Simulation summary

We ran DFT (PBEsol) on alpha-Sn (Fd-3m) (+1.5% biaxial strain in the (001) plane) and found that its near-Fermi-level density of states (DOS, window half-width ≈ 0.2 eV) is 0.083 states/eV per atom, its E(ε) − E(0) is 2.714 meV atom⁻¹ and its half-trace of the in-plane stress tensor (compression negative) is 0.830 GPa. When CaY2Ru (P4/mmm) is calculated with hybrid DFT (HSE06), the near-Fermi-level density of states (DOS, window half-width ≈ 0.2 eV) is 0.467 states/eV per atom. When the CoTi2Si2 (100) surface (P4/mbm) (11.8 Å thick film) is calculated with hybrid DFT (HSE06), the near-Fermi-level density of states (DOS, window half-width ≈ 0.2 eV) is 0.296 states/eV per atom. When MgRuPdIn (F-43m) ((111) biaxial strain, ε = -0.8%) is calculated with hybrid DFT (HSE06), the near-Fermi-level density of states (DOS, window half-width ≈ 0.2 eV) is 0.306 states/eV per atom, the average electron speed at the Fermi level is 7.691 10⁵ m/s, the E(ε) − E(0) is 1.989 meV atom⁻¹ and the half-trace of the in-plane stress tensor (compression negative) is -2.521 GPa. When CuSiP2 (I-42d) is calculated with SCAN, the near-Fermi-level density of states (DOS, window half-width ≈ 0.2 eV) is 0.543 states/eV per atom. We ran BEEF-vdW on LiAu5 (P2/m) (in the unit cell of CuAu5) and found that its near-Fermi-level density of states (DOS, window half-width ≈ 0.2 eV) is 0.265 states/eV per atom. When C15 ZrCo2 (Fd-3m) (-1.6% strain applied along the [001] axis) is calculated with HISS, the near-Fermi-level density of states (DOS, window half-width ≈ 0.2 eV) is 0.635 states/eV per atom. We ran rSCAN on D019 YAl3 (P6_3/mmc) and found that its near-Fermi-level density of states (DOS, window half-width ≈ 0.2 eV) is 0.313 states/eV per atom. We ran MS-PBEl on Ti6In2P (P-62m) and found that its near-Fermi-level density of states (DOS, window half-width ≈ 0.2 eV) is 0.763 states/eV per atom. We ran rVV10 on SnTiMoSe6 (P3m1) and found that its near-Fermi-level density of states (DOS, window half-width ≈ 0.2 eV) is 0.331 states/eV per atom. We ran DFT (PBEsol) on the Ca2AuGa (010) surface (Amm2) (6.1 Å thick film) and found that its near-Fermi-level density of states (DOS, window half-width ≈ 0.2 eV) is 0.796 states/eV per atom. We ran DFT (r2SCAN) on FeCoPtNi (Pmmm) (+0.5% biaxial strain in the (001) plane) and found that its near-Fermi-level density of states (DOS, window half-width ≈ 0.2 eV) is 0.504 states/eV per atom, its degree of spin polarisation around EF is -43.32 % and its largest atomic spin magnetic moment is 3.138 Bohr magnetons. We ran DFT (PBEsol) on TaPtTe4 (P2/m) and found that its near-Fermi-level density of states (DOS, window half-width ≈ 0.2 eV) is 0.600 states/eV per atom. When NiAg3 (Pmmm) is calculated with hybrid DFT (HSE06), the near-Fermi-level density of states (DOS, window half-width ≈ 0.2 eV) is 0.278 states/eV per atom, the average electron speed at the Fermi level is 8.193 10⁵ m/s, the Voigt–Reuss–Hill shear modulus is 25.90 GPa, the Young's modulus (Voigt–Reuss–Hill average) is 71.86 GPa, the Hill-averaged Poisson ratio is 0.387 and the longitudinal wave speed cL in a polycrystal is 3.746 km s⁻¹. When RuSi (Pnma) (on the lattice of PtSi) is calculated with DFT (r2SCAN), the near-Fermi-level density of states (DOS, window half-width ≈ 0.2 eV) is 0.838 states/eV per atom. When MnP-type MoAs (+1.5% strain applied along the [010] axis) is calculated with DFT (PBEsol), the near-Fermi-level density of states (DOS, window half-width ≈ 0.2 eV) is 0.566 states/eV per atom, the E(ε) − E(0) is 2.023 meV atom⁻¹ and the stress along the uniaxial loading direction (positive for tension) is 2.600 GPa.